Calculated properties

[r2SCAN+rVV10] Tl3Bi3TiSe8 (R-3m): energy above the convex hull = 40 meV per atom, cohesive energy = 3.37 eV per atom, ρ_calc = 7.13 g/cc, spin-orbit-corrected formation energy per atom = -0.541 eV per atom
[DFT-r2SCAN] V9O21(PO4) (I-4): energy above the convex hull = 57 meV per atom, cohesive energy = 5.74 eV per atom, ρ_calc = 3.72 g/cc
[r2SCAN+rVV10] (NH4)2S (Fm-3m): energy above the convex hull = 0.0 meV per atom, cohesive energy = 3.23 eV per atom, ρ_calc = 1.07 g/cc
[r2SCAN+rVV10] Tl2BaGeBr6 (P21/c): energy above the convex hull = 69 meV per atom, cohesive energy = 3.25 eV per atom, ρ_calc = 5.34 g/cc, spin-orbit-corrected formation energy per atom = -1.227 eV per atom
[DFT-r2SCAN] Li2OsO5 (Cc): energy above the convex hull = 25 meV per atom, cohesive energy = 4.66 eV per atom, ρ_calc = 5.02 g/cc, spin-orbit-corrected formation energy per atom = -1.471 eV per atom
[r2SCAN+rVV10] monoclinic cacodylic acid (C2H7AsO2): energy above the convex hull = 133 meV per atom, cohesive energy = 3.86 eV per atom, ρ_calc = 2.06 g/cc
[DFT-r2SCAN] LiLaHf2N4 (Cmcm): energy above the convex hull = 0.0 meV per atom, cohesive energy = 6.41 eV per atom, ρ_calc = 9.43 g/cc, spin-orbit-corrected formation energy per atom = -1.739 eV per atom
[DFT-r2SCAN] TaRhCuGa (F-43m): energy above the convex hull = 100 meV per atom, cohesive energy = 5.39 eV per atom, ρ_calc = 12.07 g/cc, spin-orbit-corrected formation energy per atom = -0.352 eV per atom
[DFT-r2SCAN] CaBiSbO6 (P-31c): energy above the convex hull = 40 meV per atom, cohesive energy = 4.43 eV per atom, ρ_calc = 6.13 g/cc, spin-orbit-corrected formation energy per atom = -1.715 eV per atom
[r2SCAN+rVV10] Tl5GaCl8 (F-43m): energy above the convex hull = 70 meV per atom, cohesive energy = 3.03 eV per atom, ρ_calc = 4.72 g/cc, spin-orbit-corrected formation energy per atom = -1.166 eV per atom
[r2SCAN+rVV10] C30H37NO6 (P1): energy above the convex hull = 168 meV per atom, cohesive energy = 4.80 eV per atom, ρ_calc = 1.40 g/cc
[r2SCAN+U] CsSr2Cr2F11 (I4/mmm): energy above the convex hull = 2 meV per atom, ρ_calc = 4.08 g/cc
[r2SCAN+U] SrCuNiF6 (C2): energy above the convex hull = 34 meV per atom, ρ_calc = 4.27 g/cc
[r2SCAN+rVV10] C34H20CaO8 (P-1): energy above the convex hull = 184 meV per atom, cohesive energy = 5.62 eV per atom, ρ_calc = 1.22 g/cc
[r2SCAN+rVV10] HgIn2Te2Se2 (P1): energy above the convex hull = 10 meV per atom, cohesive energy = 2.82 eV per atom, ρ_calc = 6.28 g/cc, spin-orbit-corrected formation energy per atom = -0.471 eV per atom
[DFT-r2SCAN] BiTaW2O10 (Amm2): energy above the convex hull = 101 meV per atom, cohesive energy = 6.16 eV per atom, ρ_calc = 8.06 g/cc, spin-orbit-corrected formation energy per atom = -2.220 eV per atom [experiment: BiTaW2O10 (P-62m): density = 8300 kg/m³]
[r2SCAN+rVV10] AgBiO2 (P21/m): energy above the convex hull = 48 meV per atom, cohesive energy = 3.71 eV per atom, ρ_calc = 8.64 g/cc, spin-orbit-corrected formation energy per atom = -0.757 eV per atom
[r2SCAN+rVV10] KAg2TaSe4 (Ama2): energy above the convex hull = 18 meV per atom, cohesive energy = 4.03 eV per atom, ρ_calc = 5.35 g/cc, spin-orbit-corrected formation energy per atom = -0.729 eV per atom
[r2SCAN+U] LiTl2NpCl6 (P21/c): energy above the convex hull = 39 meV per atom, ρ_calc = 5.09 g/cc
[r2SCAN+U] Pb2CrUO6 (C2/m): energy above the convex hull = 32 meV per atom, ρ_calc = 9.65 g/cc
[DFT-r2SCAN] MoN2 (P63/mmc): energy above the convex hull = 32 meV per atom, cohesive energy = 5.48 eV per atom, ρ_calc = 7.27 g/cc
[r2SCAN+U] FrMgNiF6 (Imma): energy above the convex hull = 12 meV per atom, ρ_calc = 5.24 g/cc, spin-orbit-corrected formation energy per atom = -2.850 eV per atom
[r2SCAN+rVV10] K2SrPbBr6 (P21/c): energy above the convex hull = 29 meV per atom, cohesive energy = 3.40 eV per atom, ρ_calc = 4.02 g/cc, spin-orbit-corrected formation energy per atom = -1.793 eV per atom
[r2SCAN+rVV10] Cs2ThAt6 (Fm-3m): energy above the convex hull = 0.0 meV per atom, ρ_calc = 6.39 g/cc, spin-orbit-corrected formation energy per atom = -1.266 eV per atom